Calculated properties

Crystal; Symmetry; System; Method; Remark; Calculated bandgap [eV]; lab value
Fe2RhPt5; Pbam; -; r2SCAN; -; 0.00; -
C19H38O7; P1; -; HSE06; -; 6.29; -
Nb3VCo2Si4; C2; -; HSE06; -; 0.00; -
BiSc6O12; R-3; -; HSE06; -; 0.00; -
FeAuSb6; C2/m; -; HSE06; -; 0.00; -
SrCa2AsN; P4/mmm; -; HSE06; -; 1.05; -
Mn6GaGe; P4/mmm; (100) plane strained biaxially by -1%; HSE06; -; 0.00; -
holmia (Ho2O3); C2/m; -; HSE06; 4f levels left out; 5.63; Ho2O3 (Ia-3): band gap 5.3 eV
Rb2CuCl2F2; Immm; -; HSE06; -; 3.59; -
Au2Ge; Fm-3m; keeping the Au2Si lattice; WC; -; 0.00; -
Cs2Cu3VF12; Cm; -; r²SCAN+U; -; 1.49; -
PdNiSi2; P4/mmm; -; MS-PBEl; -; 0.00; -
ScMgNb; P4/nmm; -; r2SCAN; -; 0.00; -
Ca2MgPt7P3; I-4m2; -; r2SCAN; -; 0.00; -
Y2ScAlN4; Pmm2; -; HSEsol; -; 1.21; -
NaAlS2; P-3m1; -; HSE06; -; 3.72; -